First-principles data

rock-salt AlAs (space group Fm-3m) | PBE | unit cell volume 149.4 Å³ | number of atoms in the cell 8
orthorhombic Sr4PdPb (space group Pmn2_1, no. 31) | PET-MAD-S 1.6 (machine-learned potential) | unit cell volume 431.1 Å³ | number of formula units Z 2
tetragonal KAlTe2 (space group I4/mcm, no. 140) | r2SCAN+rVV10 | unit cell volume 507.2 Å³ | number of atoms in the cell 16 | volume per atom 31.70 Å³
EuNbO3 (space group Pm-3m) | PBEsol | unit cell volume 64.25 Å³ | number of atoms in the cell 5
tetragonal CePuMn2As2O2 (space group P4mm, no. 99) | r2SCAN | unit cell volume (Z = 1) 145.6 Å³
cubic Ag2Te (space group Pm-3m, no. 221) | PBE | unit cell volume (18 atoms) 1760 Å³
NbMoSe4 (space group Pmmn) | GFN1-xTB (tight binding) | unit cell volume 227.7 Å³ | number of formula units Z 2
rhombohedral Ga5N2P3 (space group R3m, no. 160) | PBEsol | unit cell volume (hexagonal axes) 493.2 Å³ | number of atoms in the cell 30 | volume per atom 16.44 Å³
Zr2Ag2Ga3Sn (space group Fmmm) | PBEsol | unit cell volume 575.0 Å³ | number of atoms in the cell 32
CuZn2GaS4 (space group I-42m) | HSE06 | unit cell volume (Z = 2) 311.4 Å³
Ta6PdPt (space group Pm-3) | EAM (force field) | unit cell volume 145.9 Å³ | number of formula units Z 1
orthorhombic TiTaNi2Si2 (space group Amm2, no. 38) | MACE-MPA-0 (machine-learned potential) (remark: doubtful: it relaxed to a cell whose proportions differ from the given one's by over 8%) | unit cell volume 163.0 Å³ | number of formula units Z 2
rhombohedral SrPdBr6 (space group R-3, no. 148) | PBEsol | unit cell volume (hexagonal axes, Z = 3) 702.7 Å³
Ba2MgTe2F2 (space group P-4m2) | LDA | unit cell volume (Z = 1) 185.9 Å³ | volume per atom 26.56 Å³
triclinic Mo3WO12 (space group P1, no. 1) | HSE06 | unit cell volume 220.0 Å³ | number of atoms in the cell 16 | volume per atom 13.75 Å³
hexagonal ScAuSi (space group P-6m2, no. 187) | r2SCAN | unit cell volume 106.3 Å³ | number of formula units Z 2
hexagonal KZn(CO3)F (space group P-6c2, no. 188) | r2SCAN | unit cell volume 181.4 Å³ | number of atoms in the cell 14
orthorhombic CuPtAsS2 (space group Cmc2_1, no. 36) | r2SCAN | unit cell volume 350.0 Å³ | number of formula units Z 4
β-AgI | MACE-MPA-0+D3(BJ) (machine-learned potential) | unit cell volume (4 atoms) 137.8 Å³
orthorhombic Ba4P2O (space group Cmce, no. 64) | r2SCAN | unit cell volume 893.5 Å³ | number of formula units Z 4
tetragonal TiZr3O8 (space group I4/mmm, no. 139) | r2SCAN+rVV10 | unit cell volume 251.7 Å³ | number of formula units Z 2
NbMoCr2C2 (space group P4mm) | PET-OMat-S (machine-learned potential) | unit cell volume (Z = 1) 68.26 Å³ | volume per atom 11.38 Å³
cubic C (space group Ia-3, no. 206) | Tersoff (force field) | unit cell volume 86.85 Å³ | number of atoms in the cell 16 | volume per atom 5.428 Å³
hexagonal Ru2Si (space group P6_3/mmc, no. 194) | PBEsol | unit cell volume (6 atoms) 77.97 Å³